Simulation summary

| Compound | Space group | Theory | E_form [eV per atom] |
|---|---|---|---|
| Al5Ga3O16Zn4 | R32, No. 155 | HSE06 | -2.43 |